{"compound": "AlCs3Te3", "space_group": "P2_1/c", "method": "r2SCAN+rVV10", "isochoric heat capacity (50 K) [J/(mol K)]": 113.4, "isochoric heat capacity (100 K) [J/(mol K)]": 144.9, "isochoric heat capacity (200 K) [J/(mol K)]": 163.8, "isochoric heat capacity (298 K) [J/(mol K)]": 169.4, "isochoric heat capacity (600 K) [J/(mol K)]": 172.9, "isochoric heat capacity (1000 K) [J/(mol K)]": 174.3}
{"compound": "TiLaP2", "space_group": "R-3m", "method": "r2SCAN meta-GGA", "energy above hull [meV/atom]": 149, "cohesive energy [eV/atom]": 5.27, "states at Fermi level [per eV per atom]": 0.56, "unenhanced Sommerfeld coefficient [mJ/(mol K²)]": 5.28, "density [g/cm³]": 4.99}
{"compound": "ZnPdPr", "space_group": "P-62m", "method": "r2SCAN meta-GGA", "energy above hull [meV/atom]": 15, "states at Fermi level [per eV per atom]": 0.63, "unenhanced Sommerfeld coefficient [mJ/(mol K²)]": 4.44, "density [g/cm³]": 8.15}
{"compound": "Sc4Mg5Ag", "space_group": "P4/mmm", "method": "r2SCAN meta-GGA", "energy above hull [meV/atom]": 21, "cohesive energy [eV/atom]": 2.82, "states at Fermi level [per eV per atom]": 0.79, "unenhanced Sommerfeld coefficient [mJ/(mol K²)]": 18.5, "density [g/cm³]": 3.06}
{"compound": "Co2RhPt9", "space_group": "P4/mmm", "method": "r2SCAN meta-GGA", "energy above hull [meV/atom]": 5, "cohesive energy [eV/atom]": 5.60, "states at Fermi level [per eV per atom]": 0.91, "unenhanced Sommerfeld coefficient [mJ/(mol K²)]": 25.7, "density [g/cm³]": 18.67, "formation energy with spin-orbit coupling [eV/atom]": -0.085}
{"compound": "Ir6CrTi", "space_group": "P-6m2", "method": "r2SCAN meta-GGA", "energy above hull [meV/atom]": 37, "cohesive energy [eV/atom]": 6.84, "states at Fermi level [per eV per atom]": 0.57, "unenhanced Sommerfeld coefficient [mJ/(mol K²)]": 10.72, "density [g/cm³]": 18.58, "formation energy with spin-orbit coupling [eV/atom]": -0.477}
{"compound": "Pd6FeZr", "space_group": "P4/mmm", "method": "r2SCAN meta-GGA", "energy above hull [meV/atom]": 0.0, "cohesive energy [eV/atom]": 4.87, "states at Fermi level [per eV per atom]": 0.30, "unenhanced Sommerfeld coefficient [mJ/(mol K²)]": 5.60, "density [g/cm³]": 10.71}
{"compound": "SrIrSb", "space_group": "Pnma", "method": "r2SCAN meta-GGA", "energy above hull [meV/atom]": 122, "cohesive energy [eV/atom]": 4.49, "states at Fermi level [per eV per atom]": 0.53, "unenhanced Sommerfeld coefficient [mJ/(mol K²)]": 3.78, "density [g/cm³]": 9.49, "formation energy with spin-orbit coupling [eV/atom]": -0.655}
{"compound": "MoNb2Zr", "space_group": "Immm", "method": "r2SCAN meta-GGA", "energy above hull [meV/atom]": 61, "cohesive energy [eV/atom]": 6.06, "states at Fermi level [per eV per atom]": 1.07, "unenhanced Sommerfeld coefficient [mJ/(mol K²)]": 10.04, "density [g/cm³]": 8.39}
{"compound": "Ni2Pd5", "space_group": "C2/c", "method": "r2SCAN meta-GGA", "energy above hull [meV/atom]": 49, "cohesive energy [eV/atom]": 4.23, "states at Fermi level [per eV per atom]": 0.85, "unenhanced Sommerfeld coefficient [mJ/(mol K²)]": 14.07, "density [g/cm³]": 10.98}
{"compound": "Y6RhTe5", "space_group": "C2/m", "method": "r2SCAN+rVV10", "energy above hull [meV/atom]": 0.0, "cohesive energy [eV/atom]": 5.19, "states at Fermi level [per eV per atom]": 0.47, "unenhanced Sommerfeld coefficient [mJ/(mol K²)]": 13.4, "density [g/cm³]": 6.10, "formation energy with spin-orbit coupling [eV/atom]": -1.479}
{"compound": "Bi2ZnMg2", "space_group": "Ibam", "method": "r2SCAN+rVV10", "vibrational entropy (50 K) [J/(mol K)]": 42.5, "vibrational entropy (100 K) [J/(mol K)]": 97.5, "vibrational entropy (200 K) [J/(mol K)]": 172.0, "vibrational entropy (298 K) [J/(mol K)]": 219.5, "vibrational entropy (600 K) [J/(mol K)]": 305.0, "vibrational entropy (1000 K) [J/(mol K)]": 368.5}
{"compound": "In2Rh4La3", "space_group": "C2/m", "method": "r2SCAN meta-GGA", "energy above hull [meV/atom]": 61, "cohesive energy [eV/atom]": 4.99, "states at Fermi level [per eV per atom]": 0.60, "unenhanced Sommerfeld coefficient [mJ/(mol K²)]": 12.69, "density [g/cm³]": 8.58}
{"compound": "Na8UO6", "space_group": "R-3", "method": "r2SCAN+rVV10", "vibrational entropy (50 K) [J/(mol K)]": 24, "vibrational entropy (100 K) [J/(mol K)]": 94, "vibrational entropy (200 K) [J/(mol K)]": 249, "vibrational entropy (298 K) [J/(mol K)]": 370, "vibrational entropy (600 K) [J/(mol K)]": 612, "vibrational entropy (1000 K) [J/(mol K)]": 798}
{"compound": "TiWGe", "space_group": "P4/nmm", "method": "PBEsol+DMFT", "electronic heat capacity coefficient γ [mJ/(mol K²)]": 6.135}
{"compound": "Ti3WRh2", "space_group": "P4/mmm", "method": "r2SCAN meta-GGA", "energy above hull [meV/atom]": 27, "cohesive energy [eV/atom]": 6.08, "states at Fermi level [per eV per atom]": 0.59, "unenhanced Sommerfeld coefficient [mJ/(mol K²)]": 8.28, "density [g/cm³]": 9.77, "formation energy with spin-orbit coupling [eV/atom]": -0.589}
{"compound": "Y2CTe", "space_group": "P63/mmc", "method": "r2SCAN meta-GGA", "energy above hull [meV/atom]": 0.0, "cohesive energy [eV/atom]": 5.62, "states at Fermi level [per eV per atom]": 0.09, "unenhanced Sommerfeld coefficient [mJ/(mol K²)]": 0.84, "density [g/cm³]": 5.87, "formation energy with spin-orbit coupling [eV/atom]": -1.088}
{"compound": "Pd4Ge", "space_group": "P-1", "method": "r2SCAN meta-GGA", "energy above hull [meV/atom]": 26, "cohesive energy [eV/atom]": 4.39, "states at Fermi level [per eV per atom]": 0.47, "unenhanced Sommerfeld coefficient [mJ/(mol K²)]": 5.60, "density [g/cm³]": 11.08}
{"compound": "Co3Fe", "space_group": "P4/mmm", "method": "r2SCAN meta-GGA", "energy above hull [meV/atom]": 1, "cohesive energy [eV/atom]": 4.82, "states at Fermi level [per eV per atom]": 0.62, "unenhanced Sommerfeld coefficient [mJ/(mol K²)]": 5.84, "density [g/cm³]": 8.64}
{"compound": "Ir2Ba5O10", "space_group": "C222_1", "method": "r2SCAN meta-GGA", "isochoric heat capacity (50 K) [J/(mol K)]": 112, "isochoric heat capacity (100 K) [J/(mol K)]": 207, "isochoric heat capacity (200 K) [J/(mol K)]": 309, "isochoric heat capacity (298 K) [J/(mol K)]": 359, "isochoric heat capacity (600 K) [J/(mol K)]": 405, "isochoric heat capacity (1000 K) [J/(mol K)]": 416}
{"compound": "amorphous Fe73Cr16B11", "method": "r2SCAN meta-GGA", "remark": "a learned potential made the glass", "vibrational entropy at 300 K [k_B per atom]": 3.34, "zero-point energy [meV/atom]": 42.0}
{"compound": "CuWS4", "space_group": "P2/c", "method": "PBEsol+DMFT", "electronic heat capacity coefficient γ [mJ/(mol K²)]": 7.980}
{"compound": "Mg2Cu2Zn", "space_group": "C2/c", "method": "r2SCAN meta-GGA", "energy above hull [meV/atom]": 59, "cohesive energy [eV/atom]": 2.65, "states at Fermi level [per eV per atom]": 0.29, "unenhanced Sommerfeld coefficient [mJ/(mol K²)]": 3.35, "density [g/cm³]": 5.11}
{"compound": "Mg3BN3", "space_group": "P4/mmm", "system": "at 5 GPa", "method": "DFT-LDA", "entropy at 298.15 K [J/(mol K)]": 98.28}
{"compound": "Se2S", "space_group": "C2", "method": "r2SCAN+rVV10", "isochoric heat capacity (50 K) [J/(mol K)]": 29.1, "isochoric heat capacity (100 K) [J/(mol K)]": 48.6, "isochoric heat capacity (200 K) [J/(mol K)]": 64.8, "isochoric heat capacity (298 K) [J/(mol K)]": 69.9, "isochoric heat capacity (600 K) [J/(mol K)]": 73.5, "isochoric heat capacity (1000 K) [J/(mol K)]": 74.4}
{"compound": "ZrSe2", "space_group": "P21/m", "method": "GGA-PBEsol", "lowest optical phonon at the zone centre (negative if imaginary) [cm⁻¹]": 77.98, "mean linear thermal expansion coefficient at 300 K [10⁻⁶/K]": 10.09, "mean Grüneisen parameter at 300 K": 1.167, "heat capacity at constant pressure at 300 K [J/(mol K)]": 71.91, "entropy at 298.15 K [J/(mol K)]": 106.41}
{"compound": "Mg3La6N", "space_group": "R-3m", "method": "r2SCAN meta-GGA", "energy above hull [meV/atom]": 93, "cohesive energy [eV/atom]": 3.67, "states at Fermi level [per eV per atom]": 0.88, "unenhanced Sommerfeld coefficient [mJ/(mol K²)]": 20.7, "density [g/cm³]": 5.05}
{"compound": "V2O3 (vanadium sesquioxide)", "space_group": "Iba2", "method": "r2SCAN+U", "isochoric heat capacity (50 K) [J/(mol K)]": 5.5, "isochoric heat capacity (100 K) [J/(mol K)]": 25.5, "isochoric heat capacity (200 K) [J/(mol K)]": 68.5, "isochoric heat capacity (298 K) [J/(mol K)]": 92.5, "isochoric heat capacity (600 K) [J/(mol K)]": 115.0, "isochoric heat capacity (1000 K) [J/(mol K)]": 121.0, "expt.": "V2O3 (corundum structure, R-3c): heat capacity 103.9 J/(mol K) (300 K)"}
{"compound": "TaTiCrRu", "space_group": "P4mm", "method": "PBEsol+DMFT", "electronic heat capacity coefficient γ [mJ/(mol K²)]": 9.032}
{"compound": "Ba2AlTaO6 (barium aluminum tantalate)", "space_group": "R-3m", "method": "r2SCAN meta-GGA", "isochoric heat capacity (50 K) [J/(mol K)]": 38, "isochoric heat capacity (100 K) [J/(mol K)]": 89, "isochoric heat capacity (200 K) [J/(mol K)]": 158, "isochoric heat capacity (298 K) [J/(mol K)]": 195, "isochoric heat capacity (600 K) [J/(mol K)]": 233, "isochoric heat capacity (1000 K) [J/(mol K)]": 243}
{"compound": "PtLaSb", "space_group": "P3m1", "method": "r2SCAN+rVV10", "energy above hull [meV/atom]": 14, "cohesive energy [eV/atom]": 5.69, "states at Fermi level [per eV per atom]": 0.41, "unenhanced Sommerfeld coefficient [mJ/(mol K²)]": 2.88, "density [g/cm³]": 9.99, "formation energy with spin-orbit coupling [eV/atom]": -1.290}
{"compound": "Mo2C (dimolybdenum carbide)", "space_group": "P-31m", "method": "PBEsol+DMFT", "electronic heat capacity coefficient γ [mJ/(mol K²)]": 5.328, "expt.": "MoC0.5 (α-Mo2C, orthorhombic, Pbcn): Sommerfeld coefficient 3.41 mJ/(mol K²) (carbon ordered, low-temperature heat capacity)"}